Simulation summary

| Compound | Space group | System | Theory | Remark | Result |
|---|---|---|---|---|---|
| BiTiHfAs | P-6m2 | - | r²SCAN | - | average Bader volume of Hf 15.2 Å³; average Bader volume of Ti 11.5 Å³; average Bader volume of Bi 32.4 Å³; average Bader volume of As 25.5 Å³ |
| AuCu2Pd | I4/mmm | - | r²SCAN | metallic, and in good metals electrons carry most of the heat | Pugh's ductility index (B/G) 3.28; P-wave velocity VP 4.27 km s⁻¹; transverse acoustic velocity 1.99 km s⁻¹; Debye velocity 2.24 km s⁻¹; θD 278 K; lower limit of lattice thermal conductivity 0.80 W/m·K |
| Ir6Ru5Mn | Cmmm | - | r²SCAN | - | zz component of the Mn electric-field-gradient tensor in its principal axis system -0.56 ×10²¹ V/m²; quadrupole asymmetry parameter for manganese 0.97; absolute value of the nuclear quadrupole coupling constant of manganese 4.49 MHz; max. NQR freq. (Mn) 1.19 MHz |
| Al3Cr4Y2C3 | C2/c | - | r²SCAN | - | logarithmic volume derivative of the magnetic moment 1.73; bulk modulus 125 GPa |
| Ti3InS6 | P-3m1 | - | r²SCAN+rVV10 | - | spectral reflectance R(λ) at 450 nm 33 %; spectral reflectance R(λ) at 550 nm 41 %; spectral reflectance R(λ) at 633 nm 44 %; spectral reflectance R(λ) at 650 nm 43 % |
| Cd4TeSe3 | Pmm2 | conduction electrons | HSE06 with spin–orbit coupling | - | thermopower at 600 K for a doping level of 1e+18 cm⁻³ -302 μV/K; thermopower at 600 K for a doping level of 1e+19 cm⁻³ -131 μV/K |
| Mo3W5 | P4/mmm | - | r²SCAN | - | mean atomic volume 16 Å^3/atom |
| NbSi5C6 | P3m1 | - | HSE | - | mean atomic volume 11 Å^3/atom |
| Al2V3Mo2 | R-3m | - | HSE12s | - | mean atomic volume 14 Å^3/atom |
| Pt5Co2Fe | Pbam | - | r²SCAN | - | DOS at the Fermi level 0.63 per eV per atom |
| Cd3TeS2 | Fdd2 | - | HSE | - | theoretical smallest valence-to-conduction band separation at the same k-point 1.67 eV; theoretical band gap including spin-orbit coupling 1.56 eV |
| AgAlS2 (110) (I-42d)/AuI (001) (P42/ncm) | - | - | r²SCAN+rVV10 | - | separation work 0.18 J/m^2; minimum distance across the interface d_min 3.33 Å; interface dipole Δ 0.13 eV |
| ZrCu2Sr2S5 | C2/m | - | r²SCAN | - | conduction-band effective mass along b 0.31 m₀; me* (26° from [001]) 0.56 m₀; effective electron mass at 26° to the a* axis 3.3 m₀ |
| TaB12 | Fm-3m | - | GGA-PBEsol | - | VRH Poisson's ratio 0.214; polycrystalline longitudinal sound velocity 9.586 km s⁻¹; shear sound speed (polycrystalline) 5.779 km s⁻¹; elastic-constant Debye temperature TD 972.1 K |
| AgCuLa2 | Pmn21 | - | r²SCAN | - | ε1 at 633 nm -8.3; ε2 at 633 nm 13 |
| Ca5P8 | C2/m | - | HSE06 with spin–orbit coupling | - | intrinsic thermopower at 900 K -438 μV/K |
| Cs2TeI6 | Fm-3m | Sn on Te's site | HSE | further charges may be stable | (0/-1) thermodynamic transition level above the valence band edge 1.70 eV; (0/-1) thermodynamic transition level below the conduction band edge 0.07 eV |
| Y3Te2Se | C2/m | - | r²SCAN+rVV10 | - | ε1 at 633 nm -3.8; ε2 at 633 nm 5.5 |
| SmPSe4 | P-1 | - | r²SCAN+rVV10 shifted to the HSE06 gap | - | refractive index at 589 nm at 14° to the c axis 2.64; refractive index at 589 nm in a direction 7° from the b axis 2.77; n (λ = 589 nm, E at 16° to a) 2.87 |
| Nb3Sn (110) (Pm-3n)/Te (10-10) (P3121) | - | - | r²SCAN+rVV10 | - | minimum distance across the interface d_min 2.82 Å; interface dipole Δ -0.83 eV |
| MoW4C4 | I4/m | at the lattice parameters of Ta4MoC4 | GGA-PBEsol | without LO-TO splitting | ω_max(Γ) 717 cm^-1 |
| BaGa | Cmcm | - | LDA | doubtful: it relaxed to a cell whose proportions differ from the given one's by over 8% | mean atomic volume 32 Å^3/atom |
| Pd2Co3 | R-3m | ↑↓↑↓ spin stacking of (11-20) planes | GGA-PBEsol | - | theoretical density 10.54 g/cm³; average nearest-neighbor distance ⟨dNN⟩ 2.463 Å |
| ScRh3 (100) (Pm-3m)/Rh (100) (Fm-3m), fit 2 | - | - | r²SCAN+rVV10 | - | separation work 5.78 J/m^2; minimum distance across the interface d_min 2.65 Å; contact potential Vc -0.228 eV |
| Pd5ZrGe | P4/mmm | - | r²SCAN | - | number of electrons in occupied 4p states per Ge atom 2.9; EF-referenced center of mass of the occupied Ge 4p partial DOS -4.41 eV |
| In3AgP2Se2 | P-4m2 | Sn_In, Wyck. 1d, x/a = 0, y/b = 0, z/c = 0.5 | r²SCAN+rVV10 with HSE06 band edges | - | (+1/0) thermodynamic transition level above the valence band edge 0.93 eV; (+1/0) thermodynamic transition level below the conduction band edge 0.01 eV |
| MnF2 (110) (P42/mnm)/KAs (001) (P212121) | - | - | r²SCAN+rVV10 | - | separation work 0.666 J/m^2; minimum distance across the interface d_min 2.46 Å; interface dipole Δ 2.73 eV |
| Fe2VTe4 | C2/m | - | r²SCAN | - | Fe-projected spin moment magnitude from a calculation with spin-orbit coupling 3.09 Bohr magnetons; V-projected spin moment magnitude from a calculation with spin-orbit coupling 2.15 Bohr magnetons |
| PaKCl6 | C2/m | - | r²SCAN+rVV10 | - | average Bader volume of K 23.4 Å³; average Bader volume of Pa 17.5 Å³; average Bader volume of Cl 34.3 Å³ |
| Ir7SnCuBi4Se11 | R3 | temperature: 300 | r²SCAN+rVV10 | - | lattice thermal conductivity along the most conductive direction at 300 K (BTE, r2SCAN) 0.76 W/m·K; isotopically pure average lattice thermal conductivity at 300 K (r2SCAN, BTE) 0.76 W/m·K; relative weight of four-phonon processes in the scattering of heat-conducting phonons at 300 K (r2SCAN Boltzmann transport) 37.5 %; phonon mean-free-path at a normalised accumulated thermal conductivity of 0.5 at 300 K (Peierls–Boltzmann equation, r²SCAN) 7.0 nm; κL along a at 300 K (BTE, r2SCAN) 0.74 W/m·K; lattice thermal conductivity along the b axis at 300 K (BTE, r2SCAN) 0.74 W/m·K |
| zinc-blende GaP | F-43m | O on P's site next to a vacancy of P | HSE | O_P–v_P(-1) can rearrange into a lower defect; the host may rearrange around O_P–v_P(-1); O_P–v_P can rearrange into a lower defect; v_P can rearrange into a lower defect | E_bind (positive means attraction) for O_P^{0} + V_P^{-1} -> (O_P–V_P)^{-1} 1.17 eV |
| a-Ge0.25Si0.06Te0.41Se0.28 | - | - | r²SCAN with HSE06's shift | a learned potential made the glass | n(1550 nm) 3.348 |